Computed values

Task: estimate the DFT (r2SCAN) result for orthorhombic ordered Mg0.5Zn0.5Al3 [Amm2, orthorhombic] (remark: metallic, and in good metals electrons carry most of the heat).
Answer: bulk over shear modulus 2.26, longitudinal sound speed 6.36 km/s, transverse sound speed 3.35 km/s, mean sound speed 3.75 km/s, Debye temperature 439 K and minimum lattice thermal conductivity 1.1 W/(m K)

Task: estimate the AM05 result for a (1 1 0)-oriented orthorhombic Cu3NiPt surface [Imm2, orthorhombic] (film thickness 8.4 Å).
Answer: density of states within about 0.2 eV of the Fermi level 0.782 states/eV per atom

Q: What does r2SCAN+rVV10 give for PtIn2GeS5 [P4/mmm]?
A: The density is 6.03 g/cm³, the energy above competing phases is 312 meV/atom, the cohesive energy is 3.80 eV/atom and the states at Fermi level is 0.13 per eV per atom.

Task: estimate the r2SCAN with HSE06 band edges result for N on S's site in LaS2 [Pnma] (site 4c at 0.1 0.25 0.66).
Answer: transition level above valence band (+1/0) 0.13 eV, transition level below conduction band (+1/0) 1.17 eV, transition level above valence band (0/-1) 1.04 eV and transition level below conduction band (0/-1) 0.26 eV